Computed values

Formula; Space group; Method; Remark; Result
WTe2S2O15; P-1; r2SCAN+D4; -; "volume of the conventional unit cell 501.2 Å³; number of atoms in the cell 40"
trigonal CoS2O6F2; P-3, trigonal; rVV10; -; "conventional cell volume 145.8 Å³; number of formula units Z 1"
monoclinic LiAm2Br6; C2/m, monoclinic; r2SCAN+rVV10; -; "unit-cell volume 572.6 Å³; number of atoms in the cell 18"
orthorhombic HfZr2Ir3; Immm, orthorhombic; r²SCAN; -; unit-cell volume (Z = 2) 217.1 Å³
claudetite (As2O3); -; r2SCAN+rVV10; -; "unit cell volume (Z = 4) 306.4 Å³; volume per atom 15.32 Å³"
orthorhombic MgInCl3; Pnma, orthorhombic; r2SCAN+rVV10; -; "cell volume 484.6 Å³; number of atoms in the cell 20; volume per atom 24.23 Å³"
rhombohedral Hg4CdSeTe4; R3m, rhombohedral; PET-OMAD-S (machine-learned potential); -; cell volume V (hexagonal axes, 30 atoms) 1002 Å³
rhombohedral AuCrS2; R-3m, rhombohedral; GGA-PBE; not the ground state; "volume of the conventional unit cell (hexagonal axes) 208.8 Å³; number of atoms in the cell 12; volume per atom 17.40 Å³"
trigonal Rh3NiGa2; P-3m1, trigonal; PET-OMat-S (machine-learned potential); -; unit-cell volume (6 atoms) 81.18 Å³
fluorite-type PtIn2; -; GGA-PBEsol; -; "unit cell volume 261.2 Å³; number of atoms in the cell 12"
orthorhombic Hf5Ti2B2; Pmn21, orthorhombic; r²SCAN; -; unit-cell volume (Z = 8) 1223 Å³
NiZr2N2; I4/mmm; r²SCAN; -; cell volume (Z = 2) 154.0 Å³